Crystal, Space group, Functional, Result
Ca3Pd2, "R-3, No. 148", r²SCAN, electron-phonon coupling strength 0.13; percentage of the electron-phonon coupling constant λ from the three lowest branches 16 %; SC transition temperature (Tc) 0.00 K; anisotropic superconducting transition temperature 0.00 K; Sommerfeld constant γ including the electron-phonon factor (1 + λ) 5.0 mJ/(K² mol of formula units); total DOS at the Fermi level (both spins) 0.37 per eV per atom
Ag2Ba, "P6/mmm, No. 191", r²SCAN, electron-phonon coupling strength 0.21; percentage of the electron-phonon coupling constant λ from the three lowest branches 56 %; SC transition temperature (Tc) 0.00 K; anisotropic superconducting transition temperature 0.00 K; Sommerfeld constant γ including the electron-phonon factor (1 + λ) 2.9 mJ/(K² mol of formula units); total DOS at the Fermi level (both spins) 0.34 per eV per atom
BaCu2Ga, "R-3m, No. 166", r²SCAN, electron-phonon coupling strength 0.53; percentage of the electron-phonon coupling constant λ from the three lowest branches 68 %; SC transition temperature (Tc) 0.87 K; anisotropic superconducting transition temperature 0.98 K; McMillan superconducting critical temperature 0.98 K; Allen-Dynes superconducting critical temperature 1.0 K
Ga5Zr3, "Cmcm, No. 63", r²SCAN, electron-phonon coupling strength 0.32; percentage of the electron-phonon coupling constant λ from the three lowest branches 18 %; SC transition temperature (Tc) 0.00 K; anisotropic superconducting transition temperature 0.00 K; Sommerfeld constant γ including the electron-phonon factor (1 + λ) 8.5 mJ/(K² mol of formula units); total DOS at the Fermi level (both spins) 0.34 per eV per atom
Co2Ni, "P-3m1, No. 164", GGA-PBEsol, minority-spin electron-phonon coupling constant λ 0.42; λ_tr (minority spin) 0.47
TiNiSi-type AlPdY, -, r²SCAN, electron-phonon coupling strength 0.37; percentage of the electron-phonon coupling constant λ from the three lowest branches 28 %; SC transition temperature (Tc) 0.13 K; anisotropic superconducting transition temperature 0.15 K; McMillan superconducting critical temperature 0.15 K; Allen-Dynes superconducting critical temperature 0.15 K
ErGe2Ni2, "I4/mmm, No. 139", r²SCAN, electron-phonon coupling strength 0.47; percentage of the electron-phonon coupling constant λ from the three lowest branches 46 %; superconducting T_c without 4f moments 0.61 K; superconducting critical temperature T_c in anisotropic theory with 4f magnetism ignored 0.72 K; critical temperature T_c from McMillan's formula with 4f magnetism ignored 0.71 K; superconducting transition temperature from the Allen–Dynes equation without 4f moments 0.72 K
AuGe4Ni2, "R-3m, No. 166", r²SCAN, electron-phonon coupling strength 0.40; percentage of the electron-phonon coupling constant λ from the three lowest branches 28 %; SC transition temperature (Tc) 0.20 K; anisotropic superconducting transition temperature 0.53 K; McMillan superconducting critical temperature 0.24 K; Allen-Dynes superconducting critical temperature 0.25 K
ScO, Pmmn, r²SCAN, electron-phonon coupling strength 0.21; percentage of the electron-phonon coupling constant λ from the three lowest branches 10 %; SC transition temperature (Tc) 0.00 K; anisotropic superconducting transition temperature 0.00 K; Sommerfeld constant γ including the electron-phonon factor (1 + λ) 1.2 mJ/(K² mol of formula units); total DOS at the Fermi level (both spins) 0.21 per eV per atom